r2SCAN meta-GGA predicts that Ca2Cu2HfS5 (C2/m) (T/K = 300) has a phonon frequency below which 50% of the heat is carried of 44 1/cm and a phonon frequency below which 90% of the heat is carried of 126 1/cm.